First-principles data

When thortveitite-type indium pyrosilicate is calculated with a search for surface states (r2SCAN), the calculated total in-gap energy width of surface states is 0.63 eV, the calculated extent of occupied surface states into the band gap is 0.28 eV and the calculated extension of empty surface states into the gap from the conduction band edge is 0.35 eV.